Simulation summary

Ga$_{4}$Al$_{2}$As$_{3}$Sb$_{3}$ [P3m1], +3% biaxial strain in (0001), no Poisson relaxation by MACE-MPA-0 (machine-learned potential) → energy difference ΔE with respect to the unstrained lattice 17.84 meV per atom, avg. in-plane stress (+ = tension) 3.346 GPa
Mg$_{4}$ZnO$_{5}$ [I4/m], (100)-plane biaxial strain: +1% by r2SCAN → energy difference ΔE with respect to the unstrained lattice 1.838 meV per atom, avg. in-plane stress (+ = tension) 3.314 GPa
YAlO$_{3}$ perovskite, uniaxial strain ε = +2.4% along [100] by PBEsol → energy difference ΔE with respect to the unstrained lattice 4.146 meV per atom, longitudinal stress in uniaxial tension (+) or compression (−) 5.492 GPa
Mn$_{5}$Fe$_{2}$Ni$_{7}$ [P4/mmm], (001)-plane biaxial strain: +1.2% by MEAM (force field) → energy difference ΔE with respect to the unstrained lattice 0.935 meV per atom, avg. in-plane stress (+ = tension) 1.121 GPa
TaRu3Ge2 [P4/mmm], +1.6% uniaxial strain along [001] by HSE06 (remark: doubtful) → energy difference ΔE with respect to the unstrained lattice 2.730 meV per atom
Ag$_{2}$ZnSiSSe$_{3}$ [Cm], (100)-plane biaxial strain: -1.6% by r2SCAN+D3(BJ) → energy difference ΔE with respect to the unstrained lattice 3.285 meV per atom, avg. in-plane stress (+ = tension) -1.405 GPa
titanite-type CaGe2O5 [C2/c], -3% uniaxial strain along [010] by PBEsol → energy difference ΔE with respect to the unstrained lattice 7.849 meV per atom, longitudinal stress in uniaxial tension (+) or compression (−) -7.282 GPa
GaAl2P3 [Imm2], +3% biaxial strain in the (001) plane by GFN1-xTB (tight binding) → energy difference ΔE with respect to the unstrained lattice 11.77 meV per atom, avg. in-plane stress (+ = tension) 2.787 GPa
MgCd$_{2}$S$_{3}$ [P-3m1], -1.5% biaxial strain in (0001), no Poisson relaxation by PBEsol → energy difference ΔE with respect to the unstrained lattice 5.821 meV per atom, avg. in-plane stress (+ = tension) -3.065 GPa
AuC$_{2}$N$_{3}$ [Cmcm], (001)-plane biaxial strain: +1.2% by r2SCAN+rVV10 → energy difference ΔE with respect to the unstrained lattice 0.483 meV per atom, avg. in-plane stress (+ = tension) 0.464 GPa
AlN [Fm-3m], +1% biaxial strain in (001), no Poisson relaxation by PET-OMat-S (machine-learned potential) → energy difference ΔE with respect to the unstrained lattice 2.803 meV per atom, avg. in-plane stress (+ = tension) 5.264 GPa
LiRhS2 [P-3m1], +4.5% shear strain between [0001] and [1-100] by LDA → energy difference ΔE with respect to the unstrained lattice 3.439 meV per atom, τ 1.622 GPa